We ran r²SCAN + SOC on valence-band holes in B3Ge [Imma] and found that its peak thermoelectric power factor per relaxation time at 300 K is 26 ×10¹⁰ W/(m K² s), its peak thermoelectric power factor per relaxation time at 600 K is 47 ×10¹⁰ W/(m K² s) and its peak thermoelectric power factor per relaxation time at 900 K is 57 ×10¹⁰ W/(m K² s).